| formula | symmetry | method | result |
|---|---|---|---|
| Hf2MoPd | P4/mmm | r²SCAN | electric field gradient Vzz at Hf 7.78 ×10²¹ V/m²; Hf-site field-gradient asymmetry parameter 0.00; magnitude of CQ(Hf) 634 MHz; maximum hafnium nuclear quadrupole resonance (NQR) frequency 136 MHz; electric field gradient Vzz at Mo 9.32 ×10²¹ V/m²; Mo-site field-gradient asymmetry parameter 0.00 |
| UI3Cl | C2/m | r2SCAN+rVV10 | spontaneous magnetization 0.12 T |